When ScHfIn in I4mm is calculated with DFT-r2SCAN, the wavelength of the dip in reflectivity is 520 nm and the reflectivity at the dip is 51 %.